Calculated properties

We ran an independent-particle absorption spectrum (r²SCAN, shifted to HSE06's gap) on α-LiFeO2-type LiInO2 and found that its computed height of the onset of absorption above the band gap is 0.82 eV, its birefringence at 589 nm is 0.016 and its refractive index at 589 nm is 1.95. When Ba2AuO3 (space group C2/m) is calculated with an independent-particle absorption spectrum (r²SCAN, shifted to HSE06's gap), the computed height of the onset of absorption above the band gap is 0.36 eV, the birefringence at 589 nm is 0.754 and the refractive index at 589 nm is 2.49.